Simulation summary

BaCu2Si [C2/m]
functional: SevenNet-l3i5 (machine-learned potential)
volume of the conventional unit cell (Z = 2): 173.1 Å³
volume per atom: 21.64 Å³

Sc4PSb3 [Cmmm]
functional: DFT (LDA)
unit cell volume: 352.4 Å³
number of formula units Z: 2